Calculated properties

r2SCAN+rVV10 run on Ti7Bi in #65 finished: total magnetic moment = 0.00 μB/formula unit
r²SCAN run on CdGa2GeN4 in I-42m finished: total magnetic moment = 0.00 μB/formula unit
PBEsol run on Co4FeRu3 in #229 (remark: another spin order may be lower) finished: total magnetic moment = 11.7 μB/formula unit
r²SCAN run on FeB3 in Pmn21 finished: total magnetic moment = 0.00 μB/formula unit
r2SCAN+SOC run on UPdIn in #189 (remark: other calculations of this phase find no net moment) finished: total magnetic moment = 2.50 μB/formula unit
r²SCAN run on YCo4Ga in #191 finished: total magnetic moment = 0.00 μB/formula unit
r²SCAN run on SrCa2Zn4 in #71 finished: total magnetic moment = 0.00 μB/formula unit
HSE06 run on LiLaTi2O6 in #155 finished: total magnetic moment = 0.00 μB/formula unit
PBE+D3(BJ) run on RbCeOSe in Pmm2 (remark: another spin order may be lower) finished: total magnetic moment = 1.00 μB/formula unit
r²SCAN run on LiYMgWN4 in #14 finished: total magnetic moment = 0.00 μB/formula unit
r2SCAN+rVV10 run on In2GeBi2 in #12 finished: total magnetic moment = 0.00 μB/formula unit
r²SCAN run on W4Co3 in P6/mmm finished: total magnetic moment = 0.00 μB/formula unit